Simulation summary

| formula | space group | case | method | remark | result |
|---|---|---|---|---|---|
| Sr2ZnUO6 | No. 14 | - | r2SCAN meta-GGA | - | density 6.89 g/cm³; energy above competing phases 35 meV/atom; cohesive energy 5.77 eV/atom |
| V5Cr3 | P4/mmm | - | r2SCAN meta-GGA | - | density 6.75 g/cm³ |
| WTeO6 | R-3 | - | r2SCAN meta-GGA | - | density 6.954 g/cm³; mean distance to the nearest neighbour 1.899 Å; lattice constant a 5.070 Å; lattice constant c 13.11 Å; mean distance from the W site to its 6 nearest neighbours 1.899 Å |
| Be(NO3)F | No. 155 | - | r2SCAN+rVV10 | - | density 1.31 g/cm³; energy above competing phases 52 meV/atom; cohesive energy 4.48 eV/atom |
| V24Si24SbAs22Te | No. 8 | - | r2SCAN meta-GGA | - | density 6.06 g/cm³; energy above competing phases 37 meV/atom; cohesive energy 4.48 eV/atom; states at Fermi level 0.17 per eV per atom |
| amorphous Si0.4Y0.32B0.28O1.7 | - | - | r2SCAN+rVV10 | a learned potential made the glass | density 3.294 g/cm³; Young's modulus 75.540 GPa; mean coordination of the cations 4.545; mean bond length 1.893 Å; formation energy -3.137 eV/atom |
| YCo2Al2 | I4/mmm | - | r2SCAN meta-GGA | - | density 5.36 g/cm³ |
| amorphous ZrAlOxNy (Zr:Al = 90:10, O:N = 65:35) | - | - | r2SCAN+rVV10 | a learned potential made the glass | density 5.450 g/cm³; Young's modulus 149.705 GPa; mean coordination of the cations 5.969; mean bond length 2.131 Å; formation energy -2.876 eV/atom |
| Cu2Ni2Al5Si3 | No. 42 | - | r2SCAN meta-GGA | - | density 4.455 g/cm³; mean distance to the nearest neighbour 2.384 Å; lattice constant a 7.841 Å; lattice constant b 7.845 Å; lattice constant c 11.24 Å; mean distance from the Cu site to its 8 nearest neighbours 2.442 Å |
| amorphous Co72Fe16Nb12 | - | - | r2SCAN meta-GGA | a learned potential made the glass | density 8.704 g/cm³; mean coordination 12.627; mean bond length 2.582 Å; formation energy 0.072 eV/atom |
| Sn2O4Se | No. 4 | - | r2SCAN+rVV10 | - | density 6.12 g/cm³; energy above competing phases 106 meV/atom; cohesive energy 4.57 eV/atom |
| amorphous Ga65Al29Sn6 oxide | - | - | r2SCAN+rVV10 | a learned potential made the glass | density 4.876 g/cm³; Young's modulus 120.414 GPa; mean coordination of the cations 4.729; mean bond length 1.889 Å; formation energy -2.333 eV/atom |
| Sc5GeO5 | No. 12 | - | r2SCAN meta-GGA | - | density 3.94 g/cm³ |
| amorphous Fe–Ge (60 at.% Fe and 40 at.% Ge) | - | - | r2SCAN meta-GGA | a learned potential made the glass; some cells are partly ordered | density 7.71 g/cm³ |
| Lu2O2Se | No. 194 | - | r2SCAN+rVV10 | - | density 9.54 g/cm³; energy above competing phases -88 meV/atom; cohesive energy 6.92 eV/atom |
| Sr2NiPtO6 | No. 12 | - | r2SCAN+U | - | density 7.12 g/cm³ |
| amorphous As8Se92 | - | - | r2SCAN+rVV10 | a learned potential made the glass | density 4.21 g/cm³ |
| Ta3SbO9 | Pnma | - | r2SCAN meta-GGA | - | density 8.39 g/cm³; energy above competing phases 51 meV/atom; cohesive energy 6.73 eV/atom |
| Pt4CuAuIn2 | No. 123 | SL with (m, n) = (1, 1) | r2SCAN meta-GGA | - | density 16.32 g/cm³; mean distance to the nearest neighbour 2.779 Å; lattice constant a 4.117 Å; lattice constant c 7.626 Å; mean distance from Cu to its 12 nearest neighbours 2.805 Å; mean distance from Au to its 12 nearest neighbours 2.878 Å |
| SrIn2As2 | No. 194 | - | r2SCAN+rVV10 | - | density 5.52 g/cm³; energy above competing phases -60 meV/atom; cohesive energy 3.47 eV/atom |
| LiTaFeGe | No. 216 | - | r2SCAN+rVV10 | - | density 10.55 g/cm³; cohesive energy 4.93 eV/atom |
| ScGe2 | No. 63 | - | r2SCAN+rVV10 | - | density 5.79 g/cm³; energy above competing phases 5 meV/atom; cohesive energy 4.72 eV/atom; states at Fermi level 0.35 per eV per atom |
| KNb6Ga2Sn2Sb4 | P6/mmm | - | r2SCAN+rVV10 | - | density 6.31 g/cm³; energy above competing phases 224 meV/atom; cohesive energy 4.55 eV/atom; states at Fermi level 0.77 per eV per atom |
| MgBe2H6 | No. 72 | - | r2SCAN+rVV10 | - | density 0.95 g/cm³; energy above competing phases 25 meV/atom; cohesive energy 2.75 eV/atom |